First-principles data

Compound; Symmetry; Case; Method; Lowest energy found relative to the nearest pair (charge +2, 4.51 Å apart) [eV]; Lowest energy found relative to the nearest pair (charge +2, 4.61 Å apart) [eV]
IGZO; P2/m; (Sn_Ga + Sn_Ga) complex, chemically ordered alloy; r2SCAN; -0.15; -0.16